DFT results

At the r2SCAN+U level, VLiSiO4 [Pnma, #62] (temperature: 300) (remark: without scattering by spins) shows a phonon thermal conductivity κ_ph in the direction where it is highest, from the Boltzmann equation with r2SCAN+U at 300 K of 8.42 W m-1 K-1, a r2SCAN+U BTE mean phonon thermal conductivity at 300 K neglecting phonon-isotope scattering of 7.46 W m-1 K-1, a κ_ph,a (300 K, r2SCAN+U BTE) of 5.51 W m-1 K-1, a b-axis κ_L at 300 K from the phonon BTE with r2SCAN+U of 8.23 W m-1 K-1 and a c-axis lattice thermal conductivity at 300 K from the Boltzmann transport equation with r2SCAN+U of 8.42 W m-1 K-1.